Ba6Si (P2_1/m) was studied in r2SCAN meta-GGA, where its volume of the unit cell equals 1546 Å³, its number of formula units Z equals 4 and its volume per atom equals 55.22 Å³.
tetragonal scheelite lutetium niobate was studied in r2SCAN meta-GGA, where its volume of the unit cell equals 285.1 Å³, its number of atoms in the cell equals 24 and its volume per atom equals 11.88 Å³.
Cd5ZnP2As2 (Cmmm) was studied in DFT (PBEsol), where its volume of the unit cell equals 462.7 Å³, its number of formula units Z equals 2 and its volume per atom equals 23.14 Å³.
Within DFT (PBEsol), Al5Co2MnPtAu (Pm) is found to have a volume of the unit cell of 130.0 Å³ and a number of atoms in the cell of 10.